Calculated properties

Q: What does SevenNet-l3i5 (machine-learned potential) give for LiLa2CuO2S2 in P-4m2?
A: The cell volume V is 137.8 Å³ and the number of atoms in the cell is 8.

Q: What does LDA give for Pb3S2Br2 in C2/m?
A: The cell volume V (Z = 2) is 413.4 Å³ and the volume per atom is 29.53 Å³.

Task: estimate the PET-OMat-S (machine-learned potential) result for Ti6HfNb2In3 in Cmmm.
Answer: cell volume V (24 atoms) 454.7 Å³ and volume per atom 18.94 Å³

Task: estimate the LDA result for CsRbO8BrCl in R3m.
Answer: cell volume V (hexagonal axes) 609.3 Å³ and number of formula units Z 3

Q: What does r2SCAN+rVV10 give for C12H16N2O3 in P-1?
A: The cell volume V is 563.6 Å³ and the number of atoms in the cell is 66.

Q: What does r²SCAN give for europium tantalate in I4_1/a?
A: The cell volume V (Z = 4) is 308.2 Å³ and the volume per atom is 12.84 Å³.

Q: What does PBE give for TaWAl6 in P4/mmm?
A: The cell volume V is 125.0 Å³, the number of atoms in the cell is 8 and the volume per atom is 15.62 Å³.

Q: What does r²SCAN give for Ce2Co2Ge2C in C2/m?
A: The cell volume V (14 atoms) is 242.2 Å³.

Q: What does optB86b-vdW give for AuTe2Br in Cmcm?
A: The cell volume V is 456.6 Å³ and the number of formula units Z is 4.

Task: estimate the HSEsol result for La3Ni2C6 in I4/mmm.
Answer: cell volume V 321.4 Å³ and number of formula units Z 2

Task: estimate the r2SCAN+U result for SrCoRuO5 in C2/c.
Answer: cell volume V 411.5 Å³ and number of atoms in the cell 32

Q: What does r²SCAN give for Ba6EuCl2F12 in P-6?
A: The cell volume V is 398.6 Å³ and the number of formula units Z is 1.